DFT results

crystal  space group  functional  result
Li3Ca2  R-3m, No. 166  r2SCAN  cell volume V (hexagonal axes, Z = 9) 1363 Å³; volume per atom 30.29 Å³
In4Te3N  Pm-3m, No. 221  PBEsol  unit cell volume 207.3 Å³; number of atoms in the cell 8
V4Cr  R-3m  r2SCAN  cell volume (hexagonal axes) 192.4 Å³; number of atoms in the cell 15
NbSiC2  P6_3mc, No. 186  PBEsol  unit cell volume (8 atoms) 97.14 Å³
Rb2LaYSe4  P2/m, No. 10  r2SCAN+rVV10  cell volume 255.4 Å³; number of formula units Z 1
Hg2TeS  P4/mmm, No. 123  PBEsol  volume of the conventional unit cell 96.06 Å³; number of atoms in the cell 4; volume per atom 24.02 Å³
AgGa2S4  I4/mmm, No. 139  PET-OMat-S (machine-learned potential)  unit cell volume (14 atoms) 312.6 Å³
Pb3MgTeSSe2  C2/m  PBEsol  unit-cell volume 864.2 Å³; number of atoms in the cell 32
RbCu2I3  Pnma, No. 62  r2SCAN  unit cell volume 829.9 Å³; number of formula units Z 4
Al2SeS  P3m1, No. 156  MACE-MPA-0+D3(BJ) (machine-learned potential)  unit-cell volume (16 atoms) 378.0 Å³
TaNb3N4  P-6, No. 174  r2SCAN  volume of the conventional unit cell 274.3 Å³; number of formula units Z 3
CaLa2ZrO6  P21/c  MACE-MPA-0 (machine-learned potential)  cell volume 298.0 Å³; number of atoms in the cell 20
ScZrSnC  P63mc  PBEsol  unit cell volume 141.1 Å³; number of formula units Z 2
Sr4MgZnAl2In4  P1, No. 1  r2SCAN  unit cell volume 335.1 Å³; number of formula units Z 1
Pd9Ni2Au  P4/mmm, No. 123  PBEsol  unit cell volume 169.6 Å³; number of formula units Z 1
MgP3  R-3m, No. 166  PET-MAD-S 1.6 (machine-learned potential)  cell volume (hexagonal axes, Z = 6) 472.5 Å³; volume per atom 19.69 Å³
tetragonal BiOCl  P4/nmm  PBEsol  unit cell volume 110.6 Å³; number of formula units Z 2
HfZr2CN2  I4mm  MACE-MPA-0 (machine-learned potential)  unit cell volume 146.8 Å³; number of atoms in the cell 12
AgGa3As2Se2  P-4m2, No. 115  PET-OMAD-S (machine-learned potential)  unit cell volume (Z = 1) 188.4 Å³
NaLi2Sb  R3m, No. 160  SG4  volume of the unit cell (hexagonal axes) 291.3 Å³; number of atoms in the cell 12
Ta3W2C5  Immm, No. 71  PBE  volume of the conventional unit cell (20 atoms) 218.1 Å³
BaSbO3  Fm-3m  r2SCAN  volume of the conventional unit cell (40 atoms) 612.4 Å³
YSc3AlN5  Cm, No. 8  SevenNet-l3i5 (machine-learned potential)  volume of the unit cell (Z = 2) 234.4 Å³
ferroelectric LiTaO3  R3c  r2SCAN+U  unit cell volume (hexagonal axes) 315.3 Å³; number of atoms in the cell 30; volume per atom 10.51 Å³
TiMoGe4  F222, No. 22  SevenNet-l3i5 (machine-learned potential)  conventional cell volume 379.6 Å³; number of atoms in the cell 24
LuMgTiH7  C2/m, No. 12  r2SCAN+rVV10  unit cell volume (160 atoms) 1386 Å³
rubidium fluoride  R3m, No. 160  r2SCAN+D3(BJ)-ATM  unit-cell volume (hexagonal axes) 263.6 Å³; number of formula units Z 6
BaCr2Si2O7  Pnma, No. 62  r2SCAN+U  volume of the conventional unit cell 653.3 Å³; number of atoms in the cell 48
BaCu4Ga2  I4/mcm, No. 140  r2SCAN  unit cell volume 477.7 Å³; number of atoms in the cell 28
Ba2IrO3  Immm, No. 71  HSEsol  unit-cell volume (Z = 2) 201.3 Å³
TaTi3Al8  Cm  r2SCAN  unit-cell volume (Z = 2) 377.8 Å³
GaAl2BP4  Pmm2, No. 25  r2SCAN  cell volume 144.2 Å³; number of atoms in the cell 8; volume per atom 18.02 Å³